First-principles data

Crystal	Space group	Method	Remark	Result
rhombohedral InAl₂GaO₆	R3, #146	MACE-MPA-0+D3(BJ) (machine-learned potential)	-	volume of the conventional unit cell (hexagonal axes) 296.0 Å³; number of formula units Z 3
tetragonal Mn₆Cu₂CO	P4/mmm, #123	MACE-MPA-0 (machine-learned potential)	-	unit cell volume (Z = 1) 135.8 Å³; volume per atom 13.58 Å³
TiV2CrC4	R3m	r2SCAN	doubtful: a missing or small moment may come from starting with too little spin, or none	unit cell volume (hexagonal axes, 24 atoms) 217.2 Å³
rhombohedral RbBiSTe	R3m, #160	PBEsol	-	volume of the unit cell (hexagonal axes, Z = 3) 390.8 Å³; volume per atom 32.57 Å³
YPd2Ag4	I4/mmm	PET-OMAD-S (machine-learned potential)	-	cell volume 248.4 Å³; number of atoms in the cell 14; volume per atom 17.74 Å³
orthorhombic RhW₂₃N₄₈	C222, #21	r2SCAN	-	unit cell volume (144 atoms) 2978 Å³; volume per atom 20.68 Å³
orthorhombic W₄NbC₅	Amm2, #38	vdW-DF2	-	volume of the conventional unit cell (20 atoms) 227.2 Å³
orthorhombic carbon ditelluride (CTe₂)	Pbcn, #60	PET-OMAD-S+D3(BJ) (machine-learned potential)	-	unit cell volume 296.4 Å³; number of formula units Z 4
trigonal La₂U₂O₉	P-3m1, #164	r2SCAN+U	-	unit-cell volume (Z = 1) 197.3 Å³; volume per atom 15.18 Å³
Sn2IrO6	R-3m	r2SCAN+rVV10	-	cell volume (hexagonal axes) 328.3 Å³; number of formula units Z 3
LiCu2Al	Fm-3m	PBE	-	unit cell volume 205.0 Å³; number of formula units Z 4; volume per atom 12.81 Å³
monoclinic Mg₂B₃	C2/m, #12	rSCAN	doubtful: the cell's symmetry or starting geometry may have kept it from a lower structure	volume of the conventional unit cell 133.5 Å³; number of formula units Z 2
chalcopyrite CdGeP2	I-42d	HSE06	-	unit cell volume (Z = 4) 359.9 Å³; volume per atom 22.49 Å³
cubic Co₂ZrAl	Fm-3m, #225	r2SCAN	-	unit cell volume (Z = 4) 224.8 Å³
monoclinic zinc antimonate (ZnSb₂O₆)	C2/m, #12	PET-OMat-S (machine-learned potential)	-	cell volume V (Z = 2) 229.8 Å³
orthorhombic Zr₂SSeTe₂	Imm2, #44	MACE-MPA-0 (machine-learned potential)	-	unit cell volume 356.2 Å³; number of atoms in the cell 12